| formula | space group | case | functional | remark | result | experiment |
|---|---|---|---|---|---|---|
| Bi1 Te8 Tl4 Y3 | R-3m, No. 166 | - | r2SCAN+rVV10 | - | electric field gradient Vzz at Y 0.192 ×10²¹ V/m²; EFG asymmetry (Y) 0.21; electric field gradient Vzz at Bi -8.74 ×10²¹ V/m²; EFG asymmetry (Bi) 0.00; magnitude of e²qQ/h at the Bi site 89.2 MHz; highest pure quadrupole resonance frequency of bismuth 14.9 MHz | - |
| ordered TaGa1.5Al1.5 | P-4m2, No. 115 | - | r2SCAN | - | ΔHf -0.32 eV/atom | - |
| C8 Nb3 Si5 | P3m1, No. 156 | +2.4% [1-100] uniaxial strain | r2SCAN | - | mean transverse normal strain -0.494 % | - |
| Hf1 O2 | Pca2_1, No. 29 | complex formed by zirconium on the hafnium site and magnesium on the hafnium site | r2SCAN | the host may rearrange around Mg_Hf–Zr_Hf(+1) | donor level (+/0) above Ev 0.04 eV | - |
| zinc-blende GaN | F-43m | - | GW (G0W0 from PBEsol) | - | calculated minimum direct band gap 2.914 eV | band gap 3.23 eV (cubic, 300 K) |
| S1 Se2 | C2, No. 5 | - | BLYP+D3 | - | Hill-averaged shear modulus GH 10.71 GPa; E_Hill 26.71 GPa; Hill-averaged Poisson ratio 0.247 | - |
| Ti3 Zn1 | Pm-3m, No. 221 | - | r2SCAN | - | ΔHf -0.11 eV/atom | - |
| Au4 Pd1 Y1 | R3m, No. 160 | - | r2SCAN | metallic, and in good metals electrons carry most of the heat | bulk-to-shear modulus ratio 4.22; compressional wave velocity 3.50 km/s; transverse elastic wave velocity vt 1.49 km/s; mean acoustic wave velocity 1.68 km/s; Debye temperature 188 K; κph,min 0.51 W m⁻¹ K⁻¹ | - |
| MnTiVSe4 | Cm | - | r2SCAN+U and PBEsol+U | signs depend on the cell's orientation | piezoelectric polarisation per unit strain, e31 -0.19 C/m2; piezoelectric polarisation per unit strain, e32 -0.27 C/m2; piezoelectric polarisation per unit strain, e33 0.17 C/m2; piezoelectric polarisation per unit strain, e35 0.36 C/m2 | - |
| Ca4 S3 | R-3m, No. 166 | - | r2SCAN+rVV10 | - | ΔHf -2.09 eV/atom | - |
| Sr2MnN2 | C2/m | - | r2SCAN | - | TMF 930 K; Weiss constant θ -962 K | - |
| Bi1 Li2 Np1 Te4 | P2/m, No. 10 | - | r2SCAN+rVV10 | - | calculated minimum vertical gap between the valence and conduction bands 1.14 eV; calculated SOC-corrected band gap 0.46 eV | - |
| Ga1 Na3 P4 Sr3 | P6_3mc, No. 186 | - | r2SCAN+rVV10 | - | compression modulus 42 GPa | - |
| As3 Ga4 N1 | P-43m, No. 215 | - | r2SCAN | - | ΔHf -0.28 eV/atom | - |
| RbCdCl3 | Pnma | Rb vacancy, in the growth that favours it most | r2SCAN+rVV10 with HSE06 band edges | further charges may be stable | defect formation energy at mid-gap 0.60 eV | - |
| RbLiPuCl6 | P-31c | - | r2SCAN+U | - | volume per atom 32.0 Å^3/atom | - |